Calculated properties

Formula & Symmetry & Method & Remark & Result \\
\hline
UAgCu$_4$ & F$\bar{4}$3m & HSE & not the ground state; doubtful & volume of the unit cell (24 atoms) 371.1 Å³ \\
CaMg$_2$PBi & P3m1 & GGA-PBEsol & - & unit cell volume (Z = 1) 125.5 Å³; volume per atom 25.11 Å³ \\